r2SCAN+U gives CuHgMn2O6 in C2/m a b-axis hole mass m<sub>h</sub>,b of 1.5 m₀ and a hole effective mass along a of 5.2 m₀.